{"formula": "bixbyite indium oxide", "case": "N_i diffusion, charge state +3", "xc": "CCSD(T) embedded in RPA+", "remark": "this method missed its lab check", "migration barrier (in all three dimensions) [eV]": 0.99}